rhombohedral ordered Zr₀.₅Ti₀.₅N [R3̄m, rhombohedral]; DFT-PBEsol; 298.15 K entropy 34.68 J/(mol K)
trigonal ordered Hg₀.₅Zn₀.₅S [P3m1, trigonal]; PET-OMAD-S (machine-learned potential); 298.15 K entropy 74.14 J/(mol K)